Calculated properties

Within r2SCAN meta-GGA, orthorhombic TiMnCo2H (Immm) is found to have a density of 6.92 g/cm³, a cohesive energy of 4.26 eV/atom and a states at Fermi level of 0.27 per eV per atom. Within r²SCAN+U, cubic VSiF6 (Fm-3m) is found to have a density of 3.00 g/cm³. Within r2SCAN meta-GGA, tetragonal YAl2As (P4/mmm) is found to have a density of 4.24 g/cm³, an energy above competing phases of 207 meV/atom, a cohesive energy of 4.24 eV/atom and a states at Fermi level of 0.39 per eV per atom. Within DFT (PBE), cubic Pr3InO (Pm-3m) is found to have a density of 7.19 g/cm³, an energy above competing phases of -61 meV/atom and a states at Fermi level of 0.47 per eV per atom. Within r²SCAN+rVV10, tetragonal Tl2BaTe4 (I422) is found to have a density of 6.66 g/cm³, a cohesive energy of 3.12 eV/atom and a states at Fermi level of 0.019 per eV per atom. Within DFT (PBEsol), Mo2CoNi (Pmmm) is found to have a density of 10.20 g/cm³, a mean distance to the nearest neighbour of 2.595 Å, a lattice constant a of 2.612 Å, a lattice constant b of 3.694 Å, a lattice constant c of 5.224 Å and a mean distance from the Mo site to its 12 nearest neighbours of 2.612 Å. cubic Cs2BiAuBr6 (Fm-3m) was studied in r²SCAN+rVV10, where its density equals 5.41 g/cm³, its energy above competing phases equals 79 meV/atom and its cohesive energy equals 2.86 eV/atom. Within r2SCAN meta-GGA, Cs3Mn4Fe2Sb6 (C2/m) is found to have a density of 5.21 g/cm³ and a states at Fermi level of 0.577 per eV per atom. cubic Li2Pd (Fm-3m) was studied in optB86b-vdW, where its density equals 3.78 g/cm³ and its states at Fermi level equals 0.159 per eV per atom. Within r²SCAN+rVV10, rhombohedral La2PI (R-3m) is found to have a density of 5.83 g/cm³, a cohesive energy of 5.05 eV/atom and a states at Fermi level of 0.40 per eV per atom. tetragonal CdTe (I41md) was studied in r²SCAN+D4, where its density equals 7.07 g/cm³ and its states at Fermi level equals 0.491 per eV per atom. Experimentally, CdTe (cubic, F-43m) has a density of 5.86 g/cm³. trigonal B3AsO6 (P31m) was studied in r²SCAN+rVV10, where its density equals 3.32 g/cm³, its energy above competing phases equals 252 meV/atom and its cohesive energy equals 5.92 eV/atom. trigonal Hg2O (P3121) was studied in r²SCAN+rVV10, where its density equals 12.36 g/cm³, its energy above competing phases equals 8 meV/atom and its cohesive energy equals 1.74 eV/atom. Na2CoH5 (I4mm) was studied in r2SCAN meta-GGA, where its density equals 2.15 g/cm³ and its cohesive energy equals 2.43 eV/atom. CuNF (R-3m) was studied in r²SCAN+D4, where its density equals 3.84 g/cm³. tetragonal Bi2CoFeO6 (P4mm) was studied in r²SCAN+U, where its density equals 7.91 g/cm³ and its energy above competing phases equals 34 meV/atom. Within r²SCAN+rVV10, monoclinic RbH2PO4 (P21/m) is found to have a density of 3.01 g/cm³, an energy above competing phases of 11 meV/atom and a cohesive energy of 4.54 eV/atom. When RbH2PO4 (I-42d) is measured, the density is 2.858 g/cm³ (298 K). Within DFT (PBE), AuIrF8 (P-421m) is found to have a density of 4.41 g/cm³, an energy above competing phases of 14 meV/atom, a cohesive energy of 3.28 eV/atom and a states at Fermi level of 0.70 per eV per atom. Sc2Ni3Al4Si6 (I4/mmm) was studied in r2SCAN meta-GGA, where its density equals 4.03 g/cm³, its energy above competing phases equals 45 meV/atom, its cohesive energy equals 4.80 eV/atom and its states at Fermi level equals 0.21 per eV per atom. Ba4FeO5 (Pmmm) was studied in r²SCAN+U, where its density equals 5.95 g/cm³ and its energy above competing phases equals 32 meV/atom. monoclinic FeCoP4 (P21/c) was studied in r2SCAN meta-GGA, where its density equals 5.15 g/cm³, its energy above competing phases equals 26 meV/atom, its cohesive energy equals 4.29 eV/atom and its states at Fermi level equals 0.06 per eV per atom. Within DFT (PBE), cubic CaRh2 (Fd-3m) is found to have a density of 7.55 g/cm³, an energy above competing phases of -242 meV/atom, a cohesive energy of 4.86 eV/atom and a states at Fermi level of 1.29 per eV per atom. orthorhombic KCu3Te3 (Cmcm) was studied in r²SCAN+rVV10, where its density equals 5.43 g/cm³, its energy above competing phases equals 33 meV/atom, its cohesive energy equals 3.31 eV/atom and its states at Fermi level equals 0.35 per eV per atom. Within r²SCAN+D4, triclinic Si2H5O(OH) (P1) is found to have a density of 1.35 g/cm³ and an energy above competing phases of 136 meV/atom.